First-principles data

DFT (r2SCAN) gives SrCdNBr (R-3m) a unit cell volume (hexagonal axes) of 507.5 Å³ and a number of atoms in the cell of 24. r2SCAN+rVV10 predicts that SnHgCu₂TeS₃ (No. 8) has a conventional cell volume (16 atoms) of 368.3 Å³ and a volume per atom of 23.02 Å³. HSE12s predicts that HfZn5 (Cmmm) has a unit cell volume (12 atoms) of 194.0 Å³. PET-OMat-S (machine-learned potential) gives Ir2Rh3Pt2 (C2/m) a volume of the conventional unit cell (14 atoms) of 204.2 Å³. r2SCANh predicts that Tl₂O (No. 166) has a cell volume (hexagonal axes) of 432.5 Å³ and a number of formula units Z of 6. DFT (LDA) gives TaLaO₄ (No. 13) a unit cell volume (Z = 2) of 158.7 Å³. DFT (PBEsol) predicts that Cd3S2Se (Immm) has a conventional cell volume (12 atoms) of 247.5 Å³ and a volume per atom of 20.62 Å³. DFT (PBEsol) gives PdCuSn2 (Pnnm) a volume of the unit cell of 152.3 Å³, a number of atoms in the cell of 8 and a volume per atom of 19.03 Å³.